{"formula": "Y2AgAu6", "sg": "C2/m, no. 12", "xc": "DFT (r2SCAN)", "electronic density of states at the Fermi level N(EF) [per eV per atom]": 0.44}
{"formula": "BiZrS2", "sg": "C2/c", "xc": "DFT (r2SCAN)", "electronic density of states at the Fermi level N(EF) [per eV per atom]": 0.47}
{"formula": "SrMg5In2", "sg": "Immm, no. 71", "xc": "DFT (r2SCAN)", "electronic density of states at the Fermi level N(EF) [per eV per atom]": 0.35}
{"formula": "Pt6InSn", "sg": "P4/mmm, no. 123", "xc": "DFT (r2SCAN)", "electronic density of states at the Fermi level N(EF) [per eV per atom]": 0.53}
{"formula": "Ti2Rh2In3", "sg": "R-3m, no. 166", "xc": "DFT (r2SCAN)", "electronic density of states at the Fermi level N(EF) [per eV per atom]": 0.49}
{"formula": "Ta7Mo", "sg": "Cmmm, no. 65", "xc": "DFT (r2SCAN)", "electronic density of states at the Fermi level N(EF) [per eV per atom]": 1.10}
{"formula": "Ba2Sr3Al6", "sg": "P-6m2, no. 187", "xc": "DFT (r2SCAN)", "electronic density of states at the Fermi level N(EF) [per eV per atom]": 0.65}
{"formula": "Y2PtAl6Ge4", "sg": "R-3m, no. 166", "xc": "DFT (r2SCAN)", "electronic density of states at the Fermi level N(EF) [per eV per atom]": 0.20}
{"formula": "Sc2ZrS", "sg": "R3m, no. 160", "xc": "DFT (r2SCAN)", "electronic density of states at the Fermi level N(EF) [per eV per atom]": 0.79}
{"formula": "Cu3Ag", "sg": "P-1", "xc": "DFT (r2SCAN)", "electronic density of states at the Fermi level N(EF) [per eV per atom]": 0.28}
{"formula": "Ag6AuIn2", "sg": "C2/m, no. 12", "xc": "DFT (r2SCAN)", "electronic density of states at the Fermi level N(EF) [per eV per atom]": 0.27}
{"formula": "Ba3YSb2O9", "sg": "P-3m1, no. 164", "xc": "DFT (r2SCAN)", "electronic density of states at the Fermi level N(EF) [per eV per atom]": 0.095}